When monoclinic Mn1 Se4 Sn1 in P2/m, no. 10 (evaluated at temperature T = 600 K) is calculated with r2SCAN+rVV10, the 50% quantile of the κL-weighted phonon frequency distribution for a 100 nm grain size is 57 cm⁻¹ and the 90% quantile of the κL-weighted phonon frequency distribution for a 100 nm grain size is 102 cm⁻¹. We ran r2SCAN on Fe5B2 in Cmmm and found that its phonon free energy Fph(50 K) is 64 meV atom⁻¹, its phonon free energy Fph(100 K) is 63 meV atom⁻¹, its phonon free energy Fph(200 K) is 55 meV atom⁻¹, its phonon free energy Fph(298 K) is 39 meV atom⁻¹, its phonon free energy Fph(600 K) is -45 meV atom⁻¹ and its phonon free energy Fph(1000 K) is -213 meV atom⁻¹. When the CaSe(100) [Fm-3m]/AuI(001) [P4_2/ncm] interface is calculated with r2SCAN+rVV10 with HSE06 band edges, the VBO (CaSe relative to AuI) is 0.21 eV and the CBO (CaSe relative to AuI) is 0.95 eV. When rhombohedral Cu1 Ni3 Rh1 Ta1 in R3m, no. 160 is calculated with r2SCAN, the electronic DOS in a window of about ±0.4 eV centered on the Fermi energy is 0.907 states/eV per atom. We ran r2SCAN+rVV10 on tetragonal Bi2 C1 La2 Y2 in I4/mmm, no. 139 and found that its spectral position of the reflectivity minimum is 720 nm and its R_min at the reflectivity dip is 30 %. We ran PBEsol on monoclinic S5 Ta2 in C2/c, no. 15 and found that its softest optical mode frequency at q = 0 (negative if unstable) is 43.11 cm⁻¹. We ran MACE-MPA-0 (machine-learned potential) on a neutral Ti vacancy in Ti6Ru7Al16 in Fm-3m (29-atom cell, from the pure elements) and found that its E_form is 1.68 eV. When tetragonal Hf1 Ni1 Y1 in P4/nmm, no. 129 is calculated with r2SCAN, the bulk modulus K is 91 GPa. When hexagonal Al2 Ir1 Pd1 Ti2 in P-6m2, no. 187 is calculated with r2SCAN, the worst-axis resistivity scaling figure of merit ρ0 × λ is 15.5 ×10⁻¹⁶ Ω m². We ran r2SCAN+U on NaCrSi2O6 pyroxene (evaluated at temperature T = 600 K) and found that its median mean free path of heat-carrying phonons is 15 nm, its median group speed of heat-conducting phonon modes is 4.0 km/s and its median relaxation time of heat-carrying phonons is 3.1 ps. When triclinic F8 Hg1 La1 Na2 in P-1, no. 2 is calculated with r2SCAN, the size of the La NMR quadrupolar coupling CQ is 61.1 MHz and the position of the highest-frequency peak in the lanthanum NQR spectrum is 12.9 MHz. We ran PBEsol on Nb2WIrO8 in Imm2 and found that its electronic DOS in a window of about ±0.4 eV centered on the Fermi energy is 0.393 states/eV per atom. We ran DD-RSH-CAM on a F substitutional on Cl (F_Cl) in monoclinic Ag1 Au1 Cl4 in C2/c, no. 15 (Wyckoff site 8f, x = 0.12, y = 0.02, z = 0.41) and found that its (+/0) defect level above the top of the valence band is 0.36 eV and its (+/0) defect level below the bottom of the conduction band is 2.53 eV. When C24H26N4O14Zn in P-1 is calculated with HSE06, the theoretical band gap Eg is 2.99 eV. We ran r2SCAN+rVV10 on a-As49Te51 (remark: a learned potential made the glass) and found that its cv (harmonic, 500 K) is 0.242 J/g·K and its cv (harmonic, 600 K) is 0.243 J/g·K. When tetragonal Ac1 Ni1 Si3 in I4mm, no. 107 is calculated with r2SCAN, the CIE 1976 lightness is 79, the CIE a* is 1, the color parameter b* is -1 and the C* is 1.